DFT results

At the r2SCAN+rVV10 level, rock-salt NbN(100) on hexagonal MoS2(0001) shows a shortest distance across of 2.68 Å and an interface dipole of -1.41 eV.
At the r2SCAN+rVV10 level, cubic MgAg(110) on cubic ZnS(110) shows a shortest distance across of 2.52 Å and an interface dipole of -0.455 eV.
At the r2SCAN+rVV10 level, hexagonal NbN(10-11) on rhombohedral Bi2Te3(0001) shows a shortest distance across of 2.78 Å.
According to r2SCAN+rVV10, chalcopyrite-type CuPN2(100) on hexagonal Na3Sb(0001) has a shortest distance across of 2.29 Å.
At the r2SCAN+rVV10 level, NaCl-type ThP(100) on cubic AlP(110) shows a shortest distance across of 2.62 Å and an interface dipole of -1.76 eV.
According to r2SCAN+rVV10, 3C-Ag(100) on orthorhombic RuGa2(111) has a shortest distance across of 2.49 Å and an interface dipole of -0.409 eV.
At the r2SCAN+rVV10 level, tetragonal Mo2N(001) on NaCl-type LiI(100) shows a shortest distance across of 2.14 Å and an interface dipole of 0.54 eV.
At the r2SCAN+rVV10 level, cubic MgAl2O4(100) on cubic ZrOS(100), lattice match 2 shows a shortest distance across of 1.94 Å and an interface dipole of 1.07 eV.
According to r2SCAN+rVV10, Fm-3m Co2FeGa(110) on P21/c Ba3As14(010) has a shortest distance across of 2.27 Å and an interface dipole of 0.122 eV.
At the r2SCAN+rVV10 level, hexagonal YSi2(10-10) on rhombohedral InGaZnO4(11-20) shows a shortest distance across of 1.68 Å and an interface dipole of 0.55 eV.
At the r2SCAN+rVV10 level, TaN(10-10) [P-6m2] on bixbyite Lu2O3(110) shows a shortest distance across of 1.87 Å and an interface dipole of 3.13 eV.
At the r2SCAN+rVV10 level, P42/mnm RuO2(100) on Fm-3m CdF2(110) shows a shortest distance across of 2.05 Å and an interface dipole of 1.71 eV.
At the r2SCAN+rVV10 level, tetragonal Mo2N(001) on hexagonal AlN(10-10) shows a shortest distance across of 2.13 Å and an interface dipole of -0.330 eV.
At the r2SCAN+rVV10 level, Ia-3d Y3Al5O12(110) on P42/mnm GeO2(100) shows a shortest distance across of 1.82 Å.
According to r2SCAN+rVV10, I4/mcm Zr2Ni(110) on Fm-3m Na2O(111) has a shortest distance across of 1.98 Å and an interface dipole of 2.95 eV.
According to r2SCAN+rVV10, cubic LiZn(100) on tetragonal NbAs(001) has a shortest distance across of 2.53 Å.